Simulation summary

compound & space group & case & functional & remark & result \\
\hline
zirconium niobium carbide Zr$_2$NbC$_2$ & C2/c, no. 15 & - & PBEsol+DMFT & - & largest screened d-shell local moment in the paramagnetic phase 0.083 Bohr magnetons; largest instantaneous d-shell magnetic moment 1.667 Bohr magnetons; quasiparticle mass enhancement 1.028 \\
C$_{14}$H$_{14}$O$_3$S & P$\bar{1}$, no. 2 & - & r²SCAN+rVV10 & - & effective mass of electrons 32.00 m₀ \\
VMn$_6$Al$_5$ intermetallic & Immm, no. 71 & - & r²SCAN with spin–orbit coupling & - & μ$_{orb}$ of V (spins ∥ b) -0.021 Bohr magnetons; vanadium orbital moment m$_{orb}$ for S ∥ a -0.020 Bohr magnetons \\
calcium palladium phosphide CaPdP & I4$_1$md, no. 109 & - & r²SCAN & metallic, and in good metals electrons carry most of the heat & bulk-to-shear modulus ratio 2.54; longitudinal elastic wave velocity (v$_l$) 5.31 km s⁻¹; shear sound velocity 2.70 km s⁻¹; mean acoustic wave velocity 3.02 km s⁻¹; θ$_{Debye}$ 334 K; κ$_{min}$ 0.82 W/(m·K) \\
cesium beryllium oxide Cs$_2$BeO$_2$ & C2/m, no. 12 & (010) face, 5.9 Å slab & HSEsol & - & surface electron affinity χ 0.76 eV \\
Tl3AgCr4O14 & C2/c & - & r²SCAN & - & energy above hull (E$_{hull}$) 0.0 meV per atom; cohesive energy (E$_{coh}$) 4.43 eV per atom; density ρ 5.52 g/cc; spin-orbit-corrected formation energy per atom -1.546 eV per atom \\
PtTeS on Bi2Te2Se & - & - & r²SCAN+rVV10 & - & interlayer binding energy 15.43 meV/Å²; interlayer distance d 3.341 angstrom; potential step due to the interface dipole 0.357 eV \\
Ge2 O7 Sc1 Tm1 & C2, no. 5 & - & HSE & 4f levels left out & theoretical minimum direct energy gap 5.98 eV \\
a-Mg$_{0.9}$La$_{0.1}$O$_{1.05}$ on Ge & - & - & r²SCAN & a learned potential made the glass; this method failed its lab check & insulator density 3.427 g/cc; insulator ε$_∞$ 3.068 \\
ZrPdGa$_5$ intermetallic & P4/mmm, no. 123 & - & r²SCAN & - & Zr-4d N(E$_F$) per eV per Zr atom 0.64; Pd-4d N(E$_F$) per eV per Pd atom 0.16; Ga-4s N(E$_F$) per eV per Ga atom 0.090; Ga-4p N(E$_F$) per eV per Ga atom 0.23 \\
As1 Au1 O6 Sr2 & C2/m, no. 12 & - & GGA-PBEsol & - & orientationally averaged effective hole mass (harmonic average) 2.944 m₀; G$_{Hill}$ 42.43 GPa; aggregate Young's modulus Y (VRH) 114.2 GPa; ν (Hill average) 0.346; longitudinal sound speed in the polycrystalline material 5.130 km s⁻¹ \\
Al3 As2 Ga1 Sb2 & P3m1, no. 156 & [0001]–[11$\bar{2}$0] shear strain: +3.38% & r²SCAN & - & lowest zone-center optical phonon frequency (negative if imaginary) 44.15 cm^-1 \\
Sr2ThH8 & Immm & - & r²SCAN & without LO-TO splitting & highest Γ-point phonon frequency 1299 cm^-1 \\
Sc$_2$Ag$_8$Zn intermetallic & C2/m, no. 12 & - & r²SCAN & - & R at λ = 450 nm 48 %; R at λ = 550 nm 52 %; R at λ = 633 nm 54 %; R at λ = 650 nm 55 % \\
B4 Ba1 S7 & Pmn2$_1$, no. 31 & 300 K & r²SCAN & - & third-order force as a percentage of the second-order force for classical thermal displacements 14; percent of heat-carrying phonon scattering due to four-phonon processes 6; percent of lattice heat conduction due to interband phonon tunneling 4 \\
strontium manganese oxide SrMn$_7$O$_{12}$ & Im$\bar{3}$, no. 204 & neutral vacant Mn site, Mn-rich growth conditions, 8c site at fractional coordinates (0.25, 0.25, 0.25) & r²SCAN+U & - & unrelaxed defect formation energy 7.38 eV; ΔM$_{tot}$ -7 Bohr magnetons \\
Sc2Ti2O7 & C2/m & (010) surface, ending in Sc over 2 O & r²SCAN & - & theoretical E$_g$,surf 3.79 eV \\
actinium scandium plutonium oxide AcScPuO$_6$ & P$\bar{3}$1c, no. 163 & - & r²SCAN+U & - & magnetization 0.17 T \\
Ag3 P1 Se4 & Pmn2$_1$, no. 31 & - & r²SCAN & - & energy above hull (E$_{hull}$) 2 meV per atom; cohesive energy (E$_{coh}$) 2.92 eV per atom; density ρ 5.71 g/cc \\
ordered Mg$_{0.75}$Hg$_{0.25}$Se & P$\bar{4}$3m, no. 215 & - & r²SCAN+rVV10 shifted to the HSE06 gap & - & direct optical absorption coefficient α at λ = 589 nm 0.00 per μm; limiting efficiency of a 0.5-micrometre-thick solar cell based on the direct absorption spectrum 15.1 % \\
palladium zinc arsenide Pd$_5$Zn$_2$As & Pbam, no. 55 & - & r²SCAN & - & electric field gradient V$_{zz}$ at Zn 3.12 ×10²¹ V/m²; (V$_{xx}$ − V$_{yy}$)/V$_{zz}$ at the Zn site 0.00; magnitude of C$_Q$(Zn) 9.19 MHz; highest zero-field quadrupole resonance frequency of the Zn nuclei 2.76 MHz; electric field gradient V$_{zz}$ at As 7.87 ×10²¹ V/m²; (V$_{xx}$ − V$_{yy}$)/V$_{zz}$ at the As site 0.34 \\
Cu2GaAlSe2S2 & C2 & F on S's site & HSE & - & ε(+1/−1) − E$_v$ 1.28 eV; E$_c$ − ε(+1/−1) 0.89 eV \\
film of CuGaS$_2$ (110) [I$\bar{4}$2d] on AlP (110) [F$\bar{4}$3m] & - & - & r²SCAN+rVV10 & this method missed its lab check & CBM of the film relative to the substrate 0.03 eV \\
francium silver plutonium selenide FrAgPuSe$_3$ & Cmcm, no. 63 & - & r²SCAN+rVV10 shifted to the HSE06 gap & - & theoretical onset energy in excess of the band gap E$_g$ 0.33 eV; direct absorption onset at α = 10 μm⁻¹ 1.53 eV; direct optical absorption coefficient α at λ = 589 nm 21 per μm; limiting efficiency of a 0.5-micrometre-thick solar cell based on the direct absorption spectrum 22.2 % \\
hafnium zirconium tantalum germanide HfZrTa$_2$Ge$_2$ & I4mm, no. 107 & - & r²SCAN & - & K$_0$ 164 GPa \\
strontium yttrium iridium oxide Sr$_3$YIrO$_6$ & R$\bar{3}$c, no. 167 & 600 K & r²SCAN & - & median mean free path of heat-carrying phonons 11 nm; median speed of heat-carrying phonons 2.9 km s⁻¹; median relaxation time of heat-carrying phonons 3.2 ps \\
CuB2C8N8 & C2/m & - & HSE & - & largest unsigned sphere-projected magnetic moment among copper sites 0.80 Bohr magnetons \\
As2 C1 V4 & Pbam, no. 55 & - & r²SCAN & - & atomic volume 13.1 Å³ per atom \\
barium silver gold antimonide Ba$_2$AgAuSb$_2$ & Pc, no. 7 & +1% strain along the [100] axis, no transverse cell relaxation & HISS & - & theoretical band gap E$_g$ 0.52 eV \\
Pt$_3$Ge$_{0.75}$Al$_{0.25}$ & I4/mcm, no. 140 & random solid solution & r²SCAN & The cell didn't keep the structure that is given, since the atoms of one kind of site moved 0.17 Å together, so its values are those of a distorted form & alloy mixing energy E$_{mix}$ -6.9 meV per atom; enthalpic interaction parameter -0.148 eV per shared site; density ρ 17.66 g/cc; (V − V$_{Vegard}$)/V$_{Vegard}$ 0.4 % \\
La4Ir2Te & R-3m & - & r²SCAN+rVV10 & - & Fermi-level DOS including spin-orbit effects 0.39 per eV per atom \\
ordered Mg$_{0.5}$Cd$_{0.5}$O & R3m, no. 160 & N incorporated on the O sublattice, 3a (0, 0, 0.89), allowed μ$_i$ giving the lowest defect ΔH$_f$ & r²SCAN with HSE06 band edges & - & defect formation energy E^f for a mid-gap Fermi level 3.41 eV \\